Simulation summary

Compound  Symmetry  Theory  Result
Zr₃AlO  Cmcm  HSE12  volume of the conventional unit cell 340.3 Å³; number of formula units Z 4
GaAlF₄  P2₁/m  r2SCAN+D4  volume of the conventional unit cell (24 atoms) 319.9 Å³
YTeBr  Pmmn  LDA  volume of the conventional unit cell 193.7 Å³; number of formula units Z 2; volume per atom 32.29 Å³
Cu₃Sn  Pm3̄m  SevenNet-0 (machine-learned potential)  volume of the conventional unit cell 57.93 Å³; number of atoms in the cell 4; volume per atom 14.48 Å³